First-principles data

* Al1 B4 P5 (No. 44): DFT-PBEsol theoretical lowest direct band-gap energy E_dir 0.207 eV